{"formula": "orthorhombic germanium monosulfide", "sg": "Pnma, orthorhombic", "xc": "DFT (r2SCAN)", "volume of the conventional unit cell (Z = 4) [Å³]": 176.9}
{"formula": "InSb3Se6", "sg": "R3m, rhombohedral", "xc": "r²SCAN+rVV10", "volume of the conventional unit cell (hexagonal axes, 30 atoms) [Å³]": 802.8, "volume per atom [Å³]": 26.76}
{"formula": "Zr2CdN", "sg": "Cmcm, orthorhombic", "xc": "DFT-PBEsol", "conventional cell volume (16 atoms) [Å³]": 264.5}
{"formula": "YLuNb2O8", "sg": "C2, monoclinic", "xc": "DFT (LDA)", "unit cell volume (Z = 2) [Å³]": 280.6}
{"formula": "La2PtGe3", "sg": "Pmm2, orthorhombic", "xc": "PET-OMat-S (machine-learned potential)", "unit-cell volume (Z = 1) [Å³]": 141.4}
{"formula": "Pd7Se4", "sg": "P21212, orthorhombic", "xc": "DFT (r2SCAN)", "cell volume V (Z = 2) [Å³]": 386.5}
{"formula": "Na3Li5Fe4O12", "sg": "C2, monoclinic", "xc": "r²SCAN+U", "volume of the unit cell (48 atoms) [Å³]": 451.2}
{"formula": "K2Cu2ThSe4", "sg": "C2/m, monoclinic", "xc": "r²SCAN+rVV10", "unit cell volume [Å³]": 454.9, "number of formula units Z": 2, "volume per atom [Å³]": 25.27}
{"formula": "As4Te3", "sg": "R-3m, rhombohedral", "xc": "SevenNet-l3i5 (machine-learned potential)", "volume of the conventional unit cell (hexagonal axes, Z = 3) [Å³]": 582.8, "volume per atom [Å³]": 27.75}
{"formula": "CsGaSe3", "sg": "P21/c, monoclinic", "xc": "DFT (r2SCAN)", "unit cell volume (Z = 4) [Å³]": 672.8}
{"formula": "CaSbN", "sg": "P21/m, monoclinic", "xc": "PET-OMAD-S (machine-learned potential)", "unit cell volume [Å³]": 120.7, "number of atoms in the cell": 6}
{"formula": "YNb2V4Sn6", "sg": "C222, orthorhombic", "xc": "DFT-PBE", "conventional cell volume [Å³]": 512.6, "number of formula units Z": 2}
{"formula": "ScSiB", "sg": "Imma", "xc": "DFT (r2SCAN)", "cell volume V [Å³]": 155.0, "number of atoms in the cell": 12, "volume per atom [Å³]": 12.92}
{"formula": "Mn5Ti4O18", "sg": "C2/m", "xc": "r²SCAN+U", "unit cell volume [Å³]": 558.9, "number of atoms in the cell": 54}
{"formula": "LaAu", "sg": "Pm-3m, cubic", "xc": "optB88-vdW", "unit cell volume (Z = 1) [Å³]": 52.33}
{"formula": "cubic cesium manganese trifluoride", "xc": "DFT (r2SCAN)", "cell volume V (Z = 1) [Å³]": 80.85}
{"formula": "RbCu2Br3", "sg": "Cmcm", "xc": "DFT (r2SCAN)", "unit cell volume (24 atoms) [Å³]": 683.8, "volume per atom [Å³]": 28.49}
{"formula": "PrNdSb4", "sg": "C2/m", "xc": "DFT (LDA)", "unit cell volume (24 atoms) [Å³]": 669.4}
{"formula": "Cr2MnCoP2", "sg": "P21/m, monoclinic", "xc": "DFT (r2SCAN)", "conventional cell volume (12 atoms) [Å³]": 140.9, "volume per atom [Å³]": 11.74}
{"formula": "Mg4IrCu3", "sg": "P4/mmm, tetragonal", "xc": "DFT (r2SCAN)", "unit cell volume (Z = 1) [Å³]": 120.2}
{"formula": "Ca2AgCd", "sg": "P4/mmm", "xc": "r²SCAN+SOC", "unit cell volume [Å³]": 105.5, "number of formula units Z": 1}
{"formula": "Ca6S5Te", "sg": "C2/m, monoclinic", "xc": "r²SCAN+rVV10", "cell volume V (24 atoms) [Å³]": 583.5}
{"formula": "Pd2AuAg", "sg": "Pmm2, orthorhombic", "xc": "SevenNet-0 (machine-learned potential)", "unit-cell volume (4 atoms) [Å³]": 66.98}
{"formula": "Pb6OTe5", "sg": "C2/m", "xc": "DFT-PBE", "unit cell volume (Z = 2) [Å³]": 795.0, "volume per atom [Å³]": 33.12}